According to r²SCAN+rVV10, Yb3O4Br in No. 63 has a unit cell volume (32 atoms) of 475.5 Å³ and a volume per atom of 14.86 Å³.

At the DFT-r2SCAN level, Sr3YGaO6 in R-3c shows a unit cell volume (hexagonal axes, 66 atoms) of 936.5 Å³.

At the PET-MAD-S 1.6 (machine-learned potential) level, Au3In2 in Fddd shows a unit cell volume of 851.5 Å³ and a number of atoms in the cell of 40.

At the HSEsol level, InAl7N5AsP2 in No. 6 shows a unit cell volume of 227.3 Å³, a number of atoms in the cell of 16 and a volume per atom of 14.21 Å³.

According to PBE+rVV10L, CuRuCoNi in No. 216 has a unit cell volume (Z = 4) of 194.2 Å³.

According to DFT-r2SCAN, Nb11W in No. 71 has a unit cell volume of 427.4 Å³ and a number of formula units Z of 2.

At the WC level, BaLaZn2Sb2 in No. 164 shows a unit cell volume of 165.4 Å³ and a number of atoms in the cell of 6.

According to DFT-PBEsol, KNdSe2 in No. 166 has a unit cell volume (hexagonal axes, Z = 3) of 357.5 Å³.

According to DFT-PBEsol, Mg6S2Se3Te in No. 6 has a unit cell volume (12 atoms) of 311.1 Å³.

According to DFT-r2SCAN, Ba2IrPt in P-3m1 has a unit cell volume of 121.7 Å³, a number of atoms in the cell of 4 and a volume per atom of 30.42 Å³.

At the DFT-r2SCAN level, RaNb2O3 in I4/mmm shows a unit cell volume of 384.2 Å³, a number of atoms in the cell of 24 and a volume per atom of 16.01 Å³.

According to r²SCAN+D3(BJ), ordered ZrS1.5Se0.5 in No. 31 has a unit cell volume (12 atoms) of 285.6 Å³.

At the DFT-r2SCAN level, ZnZrF6 in R-3 shows a unit cell volume (hexagonal axes) of 352.6 Å³ and a number of atoms in the cell of 24.

At the DFT-PBE level, LaScAl2O6 in No. 121 shows a unit cell volume of 208.5 Å³, a number of formula units Z of 2 and a volume per atom of 10.42 Å³.

At the DFT-PBEsol level, Zr3Co4Si4 in Immm shows a unit cell volume of 302.6 Å³, a number of atoms in the cell of 22 and a volume per atom of 13.75 Å³.

At the PET-OMAD-S (machine-learned potential) level, AlWCAs in No. 156 shows a unit cell volume (4 atoms) of 64.23 Å³ and a volume per atom of 16.06 Å³.

According to PET-OMat-S (machine-learned potential), CoAu2AgIn in No. 156 has a unit cell volume (5 atoms) of 95.30 Å³ and a volume per atom of 19.06 Å³.

According to HISS, KPt2P2 in I4/mmm has a unit cell volume (10 atoms) of 222.6 Å³.

At the PET-MAD-S 1.6+D3(BJ) (machine-learned potential) level, 24R-SiC in R3m shows a unit cell volume (hexagonal axes, Z = 24) of 491.5 Å³.

At the r²SCAN+U level, RbYMnWO6 in P21 shows a unit cell volume of 283.2 Å³, a number of formula units Z of 2 and a volume per atom of 14.16 Å³.

At the DFT-PBEsol level, TiSiO4 in No. 3 shows a unit cell volume of 283.3 Å³, a number of formula units Z of 3 and a volume per atom of 15.74 Å³.

According to DFT-r2SCAN, AgBiW2O8 in C2/m has a unit cell volume (Z = 4) of 646.3 Å³ and a volume per atom of 13.47 Å³.

At the DFT-r2SCAN level, ScFe2Ge in No. 194 shows a unit cell volume of 127.5 Å³ and a number of atoms in the cell of 8.

According to optB88-vdW, Cd3HgZn2Se6 in No. 156 has a unit cell volume of 334.8 Å³, a number of formula units Z of 1 and a volume per atom of 27.90 Å³.